We ran DFT-r2SCAN on α-YSF (space group P4/nmm, No. 129) and found that its one-dimensional root-mean-square displacement of fluorine at 0 K is 5.9 pm, its one-dimensional root-mean-square displacement of fluorine at 300 K is 8.8 pm, its one-dimensional root-mean-square displacement of sulfur at 0 K is 4.7 pm, its one-dimensional root-mean-square displacement of sulfur at 300 K is 7.4 pm, its one-dimensional root-mean-square displacement of yttrium at 0 K is 3.7 pm and its one-dimensional root-mean-square displacement of yttrium at 300 K is 7.0 pm.